Computed values

AgSeF5 [Cc], conduction-band electrons
functional: r2SCAN+SOC
Seebeck coefficient α for a doping density of 1e+18/cm³ at 600 K: -691 μV K⁻¹
Seebeck coefficient α for a doping density of 1e+19/cm³ at 600 K: -493 μV K⁻¹
Seebeck coefficient α for a doping density of 1e+20/cm³ at 600 K: -297 μV K⁻¹
Seebeck coefficient α for a doping density of 1e+21/cm³ at 600 K: -120 μV K⁻¹